{"formula": "marcasite iron(II) disulfide", "case": "uniaxial [001] strain of +3%", "xc": "PBEsol", "longest distance from Fe to its first shell of neighbours [Å]": 2.235, "mean transverse strain [%]": -0.654}